Calculated properties

| crystal | space group | functional | result |
|---|---|---|---|
| CaMg14Cu | Amm2 | DFT-r2SCAN | mean Bader charge (Ca) 1.19 e; mean Bader charge (Cu) -2.77 e |
| Ni8AlGe2 | Immm | DFT-r2SCAN | mean Bader charge (Ni) -0.29 e; mean Bader charge (Al) 2.01 e; mean Bader charge (Ge) 0.13 e |
| NbTcP | Pnma | DFT-r2SCAN | mean Bader charge (Nb) 1.24 e; mean Bader charge (Tc) -0.14 e; mean Bader charge (P) -1.10 e |
| KU(BO3)2 | R-3 | r2SCAN+U | mean Bader charge (K) 0.89 e; mean Bader charge (U) 2.98 e; mean Bader charge (B) 2.42 e; mean Bader charge (O) -1.45 e |
| Cs3MnH6 | Fm-3m | DFT-r2SCAN | mean Bader charge (Cs) 0.76 e; mean Bader charge (Mn) 1.20 e; mean Bader charge (H) -0.58 e |
| delafossite CuCoO2 | R-3m | r2SCAN+U | mean Bader charge (Cu) 0.61 e; mean Bader charge (Co) 1.50 e; mean Bader charge (O) -1.05 e |
| ZrTi2Se4 | C2/m | DFT-r2SCAN | mean Bader charge (Zr) 1.73 e; mean Bader charge (Ti) 1.48 e; mean Bader charge (Se) -1.17 e |
| YScV2O8 | I-4m2 | DFT-r2SCAN | mean Bader charge (Y) 2.30 e; mean Bader charge (Sc) 2.19 e; mean Bader charge (V) 2.27 e; mean Bader charge (O) -1.13 e |
| Sc6MgIn5 | Immm | DFT-r2SCAN | mean Bader charge (Sc) 1.29 e; mean Bader charge (Mg) 1.10 e; mean Bader charge (In) -1.77 e |
| AgAsOS | P21 | DFT-r2SCAN | mean Bader charge (Ag) 0.42 e; mean Bader charge (As) 1.50 e; mean Bader charge (O) -1.22 e; mean Bader charge (S) -0.70 e |
| copper antimony disulfide (CuSbS2) | C2/c | r2SCAN+rVV10 | mean Bader charge (Cu) 0.38 e; mean Bader charge (Sb) 1.22 e; mean Bader charge (S) -0.80 e |
| Ti3Co2Zn3 | P-62m | DFT-r2SCAN | mean Bader charge (Ti) 1.30 e; mean Bader charge (Co) -1.29 e; mean Bader charge (Zn) -0.44 e |
| La2Pd2Al | C2/c | DFT-r2SCAN | mean Bader charge (La) 1.32 e; mean Bader charge (Pd) -1.46 e; mean Bader charge (Al) 0.29 e |
| Ge2SiAs3 | C2/m | r2SCAN+rVV10 | mean Bader charge (Ge) 0.27 e; mean Bader charge (Si) 0.89 e; mean Bader charge (As) -0.48 e |
| La2Rh2O7 | Fd-3m | DFT-r2SCAN | mean Bader charge (La) 2.16 e; mean Bader charge (Rh) 1.64 e; mean Bader charge (O) -1.09 e |
| KCd4As3 | R-3m | r2SCAN+rVV10 | mean Bader charge (K) 0.78 e; mean Bader charge (Cd) 0.51 e; mean Bader charge (As) -0.94 e |
| Ca11Cu4In9 | Cmmm | DFT-r2SCAN | mean Bader charge (Ca) 1.30 e; mean Bader charge (Cu) -1.00 e; mean Bader charge (In) -1.15 e |
| antifluorite potassium monoxide | Fm-3m | DFT-r2SCAN | mean Bader charge (K) 0.76 e; mean Bader charge (O) -1.53 e |
| La3Ni2Ga3 | C2/m | DFT-r2SCAN | mean Bader charge (La) 1.27 e; mean Bader charge (Ni) -0.74 e; mean Bader charge (Ga) -0.77 e |
| C14H14F2N2NiO10S2 | P-1 | r2SCAN+rVV10 | mean Bader charge (N) -1.50 e; mean Bader charge (H) 0.42 e; mean Bader charge (Ni) 1.34 e; mean Bader charge (C) 0.27 e; mean Bader charge (O) -1.28 e; mean Bader charge (S) 3.14 e |
| Hf2Zr3In3 | Immm | DFT-r2SCAN | mean Bader charge (Hf) 0.38 e; mean Bader charge (Zr) 0.82 e; mean Bader charge (In) -1.07 e |
| TiMnRu2 | Fm-3m | DFT-r2SCAN | mean Bader charge (Ti) 1.45 e; mean Bader charge (Mn) 0.64 e; mean Bader charge (Ru) -1.05 e |
| MnHf(SO4)3 | R3c | r2SCAN+U | mean Bader charge (Mn) 1.69 e; mean Bader charge (Hf) 2.86 e; mean Bader charge (S) 4.15 e; mean Bader charge (O) -1.42 e |
| Ca2Ni4GeSi | P-3m1 | DFT-r2SCAN | mean Bader charge (Ca) 1.40 e; mean Bader charge (Ni) -0.56 e; mean Bader charge (Ge) -0.38 e; mean Bader charge (Si) -0.18 e |
| Pt2Zn | C2/m | DFT-r2SCAN | mean Bader charge (Pt) -0.37 e; mean Bader charge (Zn) 0.73 e |
| LiEuBS3 | Pnma | DFT-r2SCAN | mean Bader charge (Li) 0.90 e; mean Bader charge (Eu) 1.55 e; mean Bader charge (B) 1.66 e; mean Bader charge (S) -1.37 e |
| C10H8Br2CdN2 | Pban | r2SCAN+rVV10 | mean Bader charge (N) -1.33 e; mean Bader charge (H) 0.10 e; mean Bader charge (Cd) 1.15 e; mean Bader charge (C) 0.20 e; mean Bader charge (Br) -0.64 e |
| La2NiIr3Sb4 | P-4m2 | DFT-r2SCAN | mean Bader charge (La) 1.61 e; mean Bader charge (Ni) -0.23 e; mean Bader charge (Ir) -1.26 e; mean Bader charge (Sb) 0.20 e |
| MgPt4 | I4/m | DFT-r2SCAN | mean Bader charge (Mg) 1.65 e; mean Bader charge (Pt) -0.41 e |
| GaRhO4 | P21/c | DFT-r2SCAN | mean Bader charge (Ga) 2.04 e; mean Bader charge (Rh) 1.86 e; mean Bader charge (O) -0.97 e |
| U2W2C3 | C2/m | DFT-r2SCAN | mean Bader charge (U) 1.56 e; mean Bader charge (W) 0.92 e; mean Bader charge (C) -1.65 e |
| Y3Pd7P4 | C2/m | DFT-r2SCAN | mean Bader charge (Y) 1.80 e; mean Bader charge (Pd) -0.36 e; mean Bader charge (P) -0.72 e |